DFT results

At the SevenNet-0 (machine-learned potential) level, Au2 Ir1 Ru1 (I-4m2, tetragonal) shows a conventional cell volume (Z = 2) of 128.2 Å³.

According to r²SCAN+D3(BJ), C2H7N3S2 (P-1, triclinic) has a conventional cell volume (Z = 2) of 269.8 Å³.

At the GGA-PBEsol level, Cd1 Ni1 Pb8 (C222, orthorhombic) shows a conventional cell volume (Z = 2) of 555.0 Å³ and a volume per atom of 27.75 Å³.

At the AM05 level, Au2TiMoO6 (P4/mmm) shows a conventional cell volume (Z = 1) of 117.2 Å³.

At the r²SCAN+D3(BJ) level, Ag3 Au3 Nb1 S8 Ta1 (C222, orthorhombic) shows a conventional cell volume of 834.1 Å³ and a number of formula units Z of 2.

At the HSE06 hybrid DFT level, chalcopyrite zinc germanium arsenide shows a conventional cell volume (16 atoms) of 363.4 Å³.

According to GGA-PBEsol, zinc-blende HgSe (F-43m) has a conventional cell volume of 232.1 Å³ and a number of atoms in the cell of 8.

According to rMS-RPBEl, Ga3 Ir1 La1 (Fmm2, orthorhombic) has a conventional cell volume (Z = 4) of 396.8 Å³.